DFT results

Ba<sub>2</sub>P<sub>7</sub>I in P2<sub>1</sub>/m, No. 11 was studied in r2SCAN+rVV10, where its smallest eigenvalue of the κ<sub>L</sub> tensor at 300 K (r2SCAN-BTE) equals 1.33 W/(m·K), its relative coherence contribution to the lattice thermal conductivity at 300 K (dispersion-corrected r2SCAN) equals 6 %, its r2SCAN+vdW average phonon linewidth-to-frequency ratio at 300 K equals 1.5 %, its ratio of largest to smallest principal lattice thermal conductivity at 300 K from the phonon Boltzmann equation at the r²SCAN level equals 1.09, its phonon mean free path at which the normalized cumulative κ<sub>L</sub> reaches 0.5 (BTE with r2SCAN, T = 300 K) equals 19.5 nm and its Tr(κ<sub>L</sub>)/3 of the isotopically pure material at 300 K (BTE, r2SCAN functional) equals 1.39 W/(m·K). B2 KCl in Pm-3m was studied in r2SCAN+rVV10, where its smallest eigenvalue of the κ<sub>L</sub> tensor at 300 K (r2SCAN-BTE) equals 2.59 W/(m·K), its average relative linewidth ⟨Γ/ω⟩ at 300 K from the r2SCAN phonon Boltzmann equation equals 5.5 %, its ratio of largest to smallest principal lattice thermal conductivity at 300 K from the phonon Boltzmann equation at the r²SCAN level equals 1.00, its phonon mean free path at which the normalized cumulative κ<sub>L</sub> reaches 0.5 (BTE with r2SCAN, T = 300 K) equals 4.8 nm, its Tr(κ<sub>L</sub>)/3 of the isotopically pure material at 300 K (BTE, r2SCAN functional) equals 2.62 W/(m·K) and its maximum directional lattice thermal conductivity at 300 K from the Boltzmann transport equation with r2SCAN equals 2.59 W/(m·K). Within r2SCAN+rVV10, LaSeBr in Pca2<sub>1</sub>, No. 29 is found to have a smallest eigenvalue of the κ<sub>L</sub> tensor at 300 K (r2SCAN-BTE) of 0.89 W/(m·K), a relative coherence contribution to the lattice thermal conductivity at 300 K (dispersion-corrected r2SCAN) of 12 %, a r2SCAN+vdW average phonon linewidth-to-frequency ratio at 300 K of 2.5 %, a ratio of largest to smallest principal lattice thermal conductivity at 300 K from the phonon Boltzmann equation at the r²SCAN level of 1.76, a phonon mean free path at which the normalized cumulative κ<sub>L</sub> reaches 0.5 (BTE with r2SCAN, T = 300 K) of 9.7 nm and a Tr(κ<sub>L</sub>)/3 of the isotopically pure material at 300 K (BTE, r2SCAN functional) of 1.28 W/(m·K).